Computed values

Calculations on KRbGa2F6 (space group #1) with DFT-PBEsol yield an effective mass of electrons of 0.96 m_e. With r2SCAN+rVV10, we obtain for Sr2SeS (space group #166) (at 600 K) a κ_lat (a axis) of 3.8 W m-1 K-1, a phonon thermal conductivity along b of 3.8 W m-1 K-1 and a lattice thermal conductivity κl in the c direction of 3.9 W m-1 K-1. Calculations on C7H2NBr2Cl (space group #11) with r2SCAN+rVV10 yield an rms displacement of Cl along the a axis at 298 K of 0.160 Å, an RMS atomic displacement (Cl, b axis, 298 K) of 0.192 Å and a Cl c-axis RMS displacement at 298 K of 0.174 Å. Calculations on PbGe2O6 (space group #162) with r2SCAN shifted to the HSE06 gap yield a calculated onset energy in excess of the band gap Eg of 0.13 eV, a direct absorption edge (α = 10 μm⁻¹) of 4.07 eV, an absorption coefficient at 589 nm from direct transitions of 2.2 per μm and an ideal solar cell efficiency η (thickness L = 0.5 μm, direct absorption) of 23.8 %. With r2SCAN+rVV10, we obtain for Ca2MnI6 (space group #148) a C44 of 5.44 GPa, a largest local magnetic moment (spin contribution) of 4.492 Bohr magnetons and an isotropic Poisson ratio (VRH) of 0.262. With rVV10, we obtain for an isolated sheet of ZrTi2SnSe8 (space group #12) (1 layer) an energy of cleavage of 0.4 J/m². Calculations on Sr3Ca3As4P2 (space group #189) with r2SCAN+rVV10 yield an enthalpy of formation of -1.3 eV per atom. Calculations on MnIrSi (space group #189) with DFT-r2SCAN yield a saturation magnetization of 1.09 T and a degree of spin polarisation at the Fermi energy of -38 %.